Formula	Space group	Case	Theory	Remark	Result	experiment
Ba3ZrSn2O9	P-3m1	at 600 K	DFT-r2SCAN	-	lattice thermal conductivity (κ_l) along [100] 3.6 W/(m K); κ_L,b 3.6 W/(m K); c-axis phonon thermal conductivity k_ph 3.6 W/(m K)	-
PbCl2-type thorium disulfide	-	-	r2SCAN+rVV10	-	formation enthalpy -2.33 eV/atom	formation enthalpy = -626 kJ/mol, or -2.163 eV/atom (298.15 K)
Ti3Zn2Ga	Cmmm	-	DFT-r2SCAN	-	single-crystal elastic constant C44 111 GPa; single-crystal elastic constant C55 111 GPa; single-crystal elastic constant C66 79.9 GPa	-
Rb3NdHo2Te6	C2/m	-	r2SCAN+rVV10 shifted to the HSE06 gap	-	static refractive index n(0) 2.47; high-frequency dielectric constant ε_∞ 6.12; n(589 nm) 2.77; long-wavelength birefringence 0.158; birefringence at 589 nm 0.289; threshold energy for direct absorption of 1 per micrometer 2.81 eV	-
ZnTi(BO3)2	P21/c	substitutional Be impurity at the B site, in the growth limit that most favours this defect	r2SCAN with HSE06 band edges	-	E_form at the VBM (q = +1) 1.69 eV; E_form at the VBM (q = 0) 2.36 eV; E_form at the VBM (q = -1) 3.40 eV	-
Bi3ScSe6	P21/m	-	HSE06+SOC	-	thermopower S at 300 K (undoped, direction of third-highest electrical conductivity) -179 μV/K; thermopower S at 600 K (undoped, direction of third-highest electrical conductivity) 373 μV/K; thermopower S at 900 K (undoped, direction of third-highest electrical conductivity) 258 μV/K	-
TeOF2	Pca21	-	r2SCAN+rVV10 shifted to the HSE06 gap	-	refractive index along the a axis at 589 nm 1.88; index of refraction for b-polarized light (589 nm) 1.80; refractive index n_c at 589 nm 1.93	-
CsTlPdCl4	Pmmm	-	r2SCAN+rVV10	-	Cs 5p orbital occupancy per atom 6.0; band center ε_5p − E_VBM of occupied Cs states -6.84 eV; Tl 6s orbital occupancy per atom 2.0; band center ε_6s − E_VBM of occupied Tl states -3.12 eV; Tl 6p orbital occupancy per atom 0.7; Pd 4d orbital occupancy per atom 8.8	-
zirconium diiodide	Pmn21	-	r2SCAN+rVV10	-	effective mass of electrons 1.10 m_e	-
Co(AsF3)2(AsF6)2	P21/c	-	r2SCAN+U+rVV10	-	theoretical energy band gap 4.13 eV	-
CoRu3Al4	I4/mmm	-	DFT-r2SCAN	-	cobalt 3d density of states at the Fermi energy per eV per cobalt atom 0.84; ruthenium 4d density of states at the Fermi energy per eV per ruthenium atom 1.03; aluminum 3p density of states at the Fermi energy per eV per aluminum atom 0.15	-
LiWO3	R3c	-	DFT-r2SCAN	-	mass density 7.63 g/cc; formation energy ΔE_cp relative to the most competing phases 40 meV per atom; cohesive energy of the solid 5.88 eV/atom; electronic DOS g(E_F) 0.27 per eV per atom	-
delafossite palladium cobaltate	R-3m	-	PBE0	-	rigidity modulus μ of the isotropic aggregate 103 GPa; orientation-averaged Young's modulus 270 GPa; orientation-averaged Poisson's ratio 0.308; second-order elastic constant C11 355 GPa; second-order elastic constant C12 139 GPa; second-order elastic constant C13 133 GPa	-
bixbyite indium oxide	-	mobile electrons	HSE06+SOC	-	absolute Seebeck coefficient S(T = 600 K) at doping level N = 1e+18 cm⁻³ -390 μV/K; absolute Seebeck coefficient S(T = 600 K) at doping level N = 1e+19 cm⁻³ -201 μV/K; absolute Seebeck coefficient S(T = 600 K) at doping level N = 1e+20 cm⁻³ -64 μV/K	-
LaMgZn2	Amm2	-	DFT-HSE06	-	D(E) averaged from about 0.2 eV below to about 0.2 eV above E_F 0.357 states/eV per atom; average band velocity magnitude at E_F 4.320 10⁵ m/s; polycrystalline shear modulus in the Voigt-Reuss-Hill approximation 17.99 GPa; Hill Young's modulus E_H 47.51 GPa; polycrystalline Poisson's ratio ν (Hill average) 0.321; polycrystalline longitudinal sound velocity 3.665 km s⁻¹	-
K2ThMo3O12	C2/c	-	DFT-r2SCAN	-	effective mass of electrons 6.50 m_e	-
Bi2O2BrI	P4mm	nanosheet, 1-layer slab	DFT (LDA)	-	effective mass of electrons 0.21 m_e	-
Ge5SSe2Te2	R3m	-	DFT-r2SCAN	-	lowest zone-centre optic mode frequency (negative when imaginary) 34.85 cm-1	-
titanium niobium oxide	Cm	holes	r2SCAN+SOC	The holes are so heavy that they may hop rather than move in bands, which the calculation assumes	absolute Seebeck coefficient S(T = 300 K) at doping level N = 1e+18 cm⁻³ 782 μV/K; absolute Seebeck coefficient S(T = 300 K) at doping level N = 1e+19 cm⁻³ 583 μV/K; absolute Seebeck coefficient S(T = 300 K) at doping level N = 1e+20 cm⁻³ 384 μV/K; absolute Seebeck coefficient S(T = 300 K) at doping level N = 1e+21 cm⁻³ 177 μV/K	-
LaInWO6	P-31c	-	r2SCAN shifted to the HSE06 gap	-	n_o(589 nm) 2.18; refractive index n_c at 589 nm 2.10	-
Fe2P-type Pt2Ge	-	-	PET-OMat-S (machine-learned potential)	-	formation enthalpy -0.35 eV/atom	-
a-Si0.74B0.21Zr0.05O1.9	-	-	r2SCAN+rVV10	a learned potential made the glass	ρ 2.290 g/cc; Young's modulus E 54.615 GPa; average cation coordination number 3.813; average bond length 1.599 Å; formation energy per atom -2.912 eV/atom	-
La2ZrS5	Pnma	holes	r2SCAN+SOC	-	peak thermoelectric power factor per relaxation time at 300 K 4.6 ×10¹⁰ W/(m K² s); peak thermoelectric power factor per relaxation time at 600 K 13 ×10¹⁰ W/(m K² s); peak thermoelectric power factor per relaxation time at 900 K 22 ×10¹⁰ W/(m K² s)	-
Cs2FeMoS4	Fddd	-	r2SCAN+rVV10	-	effective mass of electrons 2.10 m_e	-
KHg2F5	P21/c	-	DFT-r2SCAN	-	volume per atom 14.6 A^3/atom	-
Sb2Se	P-3m1	-	rev-vdW-DF2	-	net magnetic moment μ 0.00 μB per atom	-
Pt2Ag5Au4	P2/m	-	DFT-r2SCAN	-	real part of the relative permittivity at 633 nm -9.6; Im(ε) at 633 nm 17	-
C5A3 (pentacalcium trialuminate)	-	calculated at 600 K	DFT-r2SCAN	-	lattice thermal conductivity (κ_l) along [100] 2.2 W/(m K); κ_L,b 2.1 W/(m K); c-axis phonon thermal conductivity k_ph 2.0 W/(m K)	-
strontium tetraphosphate	P-1	-	an estimate of Ce³⁺'s light (r2SCAN+U ΔSCF and a learned potential's force constants, scaled to measurement)	-	estimated E_em (Ce³⁺, 5d→4f) 3.75 eV	-
amorphous GeO2	-	Zn on Ge's site, mean over sites	DFT-r2SCAN	the same calculation in HSE06 failed its lab check; a learned potential made the glass	charge-state transition level (0/1−) referenced to the VBM 1.94 eV; charge-state transition level (1−/2−) referenced to the VBM 2.07 eV; charge-state transition level (0/2−) referenced to the VBM 2.00 eV	-
YPdAl	Pbcm	-	DFT-r2SCAN	-	Im ε_inter at ħω = 0.5 eV 82; Im ε_inter at ħω = 0.75 eV 56; Im ε_inter at ħω = 1 eV 41; Im ε_inter at ħω = 1.25 eV 28; Im ε_inter at ħω = 1.5 eV 22; Im ε_inter at ħω = 2 eV 13	-
Bi2VAlO6	P4/mmm	-	WC	doubtful: it includes the strain energy of another functional's geometry	formation enthalpy -1.85 eV/atom	-